| Compound | Space group | Method | Calculated E_gap [eV] |
|---|---|---|---|
| orthorhombic Sn2K2CsCl7 | Imm2 | r²SCAN+rVV10 | 2.41 |